DFT results

Within optB86b-vdW, tetragonal SrMg2Pb2 [I4/mmm, no. 139] is found to have an average volume per atom of 30.6 Å3/atom.
Within r2SCAN meta-GGA, a neutral N vacancy (V_N) in WC-type niobium mononitride [P-6m2, no. 187] is found to have a ΔM_tot per vacancy of 0.00 μ_B.
Within r2SCAN meta-GGA, In3Ga2Al2P7 [R3m] is found to have a frequency of the lowest Γ-point optical mode (negative values denote imaginary frequencies) of 37.57 cm⁻¹, a mean phonon thermal conductivity κph at a temperature of 300 K of 31.27 W/mK, a basal-plane (⊥ c) lattice thermal conductivity at T = 300 K of 37.35 W/mK, a κph ∥ c at 300 K of 19.11 W/mK and an isotropic average of the lattice thermal conductivity tensor at 300 K in the absence of isotopic disorder of 31.78 W/mK.
triclinic NiTiGeO5 [P-1, no. 2] was studied in r2SCAN+U, where its maximum local moment m_max equals 1.69 μ_B, its magnetization equals 0.00 T and its energy gain of the FM state over the most stable alternative spin configuration equals -2.2 meV per magnetic atom.